Within GGA-PBEsol, Cu2ZnSnS2Se2 (space group #42) is found to have a volume of the conventional unit cell of 670.7 Å³ and a number of atoms in the cell of 32.
Pt2Si (space group #194) was studied in GGA-PBEsol, where its volume of the unit cell (6 atoms) equals 87.62 Å³.
Within r²SCAN, RuOsTe4 (space group #10) is found to have a cell volume V (Z = 1) of 139.1 Å³.
Hf2TcIr (space group #225) was studied in r²SCAN, where its volume of the unit cell equals 273.4 Å³ and its number of atoms in the cell equals 16.
Within r2SCAN+rVV10, Pb2TeSe (space group #47) is found to have a unit cell volume of 379.0 Å³ and a number of formula units Z of 3.
Nd2Cu2Hg (space group Cmmm) was studied in r²SCAN, where its cell volume equals 226.4 Å³ and its number of atoms in the cell equals 10.
HfSnO4 (space group #88) was studied in GGA-PBE, where its cell volume (24 atoms) equals 279.0 Å³.
TiSnSe4 (space group P-3m1) was studied in HSE06+D3(BJ), where its conventional cell volume equals 135.8 Å³ and its number of atoms in the cell equals 6.
Ac2SnTe4Se3 (space group Ama2) was studied in r2SCAN+rVV10, where its unit cell volume equals 1232 Å³ and its number of atoms in the cell equals 40.
Zr5Ta3Co2Ni2 (space group #8) was studied in MACE-MPA-0 (machine-learned potential), where its cell volume V (Z = 2) equals 415.5 Å³.
CaPtGa (space group #198) was studied in r²SCAN, where its volume of the unit cell (Z = 4) equals 279.2 Å³ and its volume per atom equals 23.27 Å³.
HgCu2SbS4 (space group #121) was studied in PET-MAD-S 1.6 (machine-learned potential), where its conventional cell volume (16 atoms) equals 350.4 Å³.
MgCa4O5 (space group I4/m) was studied in N12, where its unit cell volume equals 252.7 Å³ and its number of atoms in the cell equals 20.
Within GGA-PBEsol, La2Pd4Ga3Al3 (space group #191) is found to have a volume of the unit cell of 216.6 Å³, a number of formula units Z of 1 and a volume per atom of 18.05 Å³.
Within LDA, TiO2 (space group Pnma) is found to have a unit cell volume of 193.5 Å³ and a number of atoms in the cell of 12.
B1 AlAs was studied in r²SCAN, where its unit cell volume equals 145.5 Å³ and its number of atoms in the cell equals 8.
Within GGA-PBEsol, YCrRh6 (space group P4/mmm) is found to have a conventional cell volume of 115.1 Å³ and a number of atoms in the cell of 8.
NaAsSTe (space group Pmm2) was studied in PET-OMAD-S (machine-learned potential), where its cell volume V (12 atoms) equals 282.3 Å³ and its volume per atom equals 23.53 Å³.
Within r²SCAN, HfZr2RuN4 (space group #139) is found to have a cell volume of 184.1 Å³ and a number of atoms in the cell of 16.
MnNi6Rh2 (space group C2/m) was studied in r²SCAN, where its unit cell volume (18 atoms) equals 210.8 Å³ and its volume per atom equals 11.71 Å³.
Y2Mn2CoGa (space group #12) was studied in r²SCAN, where its volume of the conventional unit cell equals 221.5 Å³ and its number of formula units Z equals 2.
MnGa2O4 (space group #227) was studied in r2SCAN+rVV10, where its unit cell volume (56 atoms) equals 596.4 Å³.
Within r²SCAN, Heusler TiPd2Al is found to have a conventional cell volume (16 atoms) of 239.6 Å³.
AlB2N2P (space group P3m1) was studied in LAK, where its volume of the unit cell (6 atoms) equals 58.14 Å³.